{"compound": "Al8Ge", "space_group": "I4/mmm, no. 139", "system": "interstitial Fe", "method": "r2SCAN", "remark": "sensitive to the k-mesh, with the framework broken", "binding energy of an extra iron atom to the host lattice [eV]": -0.91}